[DFT (PBEsol)] Nd2CuO4 [I4/mmm]: unit cell volume (Z = 2) = 178.4 Å³
[DFT (PBEsol)] NbCu3Al [Cmcm]: cell volume (Z = 4) = 265.6 Å³, volume per atom = 13.28 Å³
[r2SCAN meta-GGA] MgAuGa4 [I4/mcm]: conventional cell volume = 441.8 Å³, number of atoms in the cell = 24
[vdW-DF3-opt1] titanium [Im-3m, no. 229]: volume of the conventional unit cell = 33.02 Å³, number of atoms in the cell = 2
[r2SCAN meta-GGA] V3Cu2 intermetallic [I4/mmm, no. 139]: unit cell volume (10 atoms) = 127.8 Å³
[r²SCAN+rVV10] NaGa(SO4)2 [C2/m, no. 12]: unit cell volume (24 atoms) = 277.9 Å³
[r²SCAN+rVV10] K2Mg2H3F3 [R-3m]: unit-cell volume (hexagonal axes, Z = 3) = 375.3 Å³, volume per atom = 12.51 Å³
[r²SCAN+U+rVV10] gallium vanadium oxide (GaV3O9) [C2/c, no. 15]: volume of the unit cell = 761.8 Å³, number of atoms in the cell = 52
[MACE-MPA-0 (machine-learned potential)] Al2Ga2GeSb2Te [C2, no. 5]: unit-cell volume = 457.4 Å³, number of formula units Z = 2
[r²SCAN+rVV10] Sc2MnAlBi [P1]: unit cell volume = 1779 Å³, number of atoms in the cell = 80
[r2SCAN meta-GGA] elpasolite Cs2KYF6: volume of the unit cell (Z = 4) = 840.0 Å³
[r2SCAN meta-GGA] Ca2Cu4Ga5 intermetallic [Immm, no. 71]: unit cell volume (Z = 2) = 382.8 Å³
[DFT (PBE)] orthorhombic rhodium germanide: volume of the conventional unit cell = 124.0 Å³, number of formula units Z = 4
[BEEF-vdW] VPd [P4/nmm]: unit cell volume = 58.58 Å³, number of formula units Z = 2, volume per atom = 14.64 Å³
[r²SCAN+rVV10] CaPbTi2O6 [P4mm]: cell volume V = 120.1 Å³, number of atoms in the cell = 10
[DFT (PBEsol)] TaAl intermetallic [I41/amd, no. 141]: conventional cell volume (8 atoms) = 131.6 Å³